First-principles data

r2SCAN gives Sc4RhPd2Au (R-3m) a hull distance of 14 meV atom⁻¹, an E_coh of 5.07 eV/atom, a DOS at E_F of 0.59 per eV per atom, a Sommerfeld parameter γ from the bare DOS at E_F of 11.20 mJ/(mol K²), a theoretical density of 8.01 g/cm3 and a formation energy with SOC of -0.930 eV/atom.